{"compound": "K2S2 (potassium disulfide)", "space_group": "No. 71", "method": "the Bethe-Salpeter equation (on r2SCAN's bands)", "binding energy of the lowest singlet exciton by the Bethe-Salpeter equation [eV]": 1.803, "height of the first bright exciton above the lowest singlet [meV]": 1300, "separation of the lowest singlet from the first that isn't dark [meV]": 0.000, "total oscillator strength of the first bright exciton [per nm³]": 0.14, "best-polarised oscillator strength of the first bright exciton [per nm³]": 0.4, "height of the lowest singlet exciton above the lowest triplet [meV]": 664.4}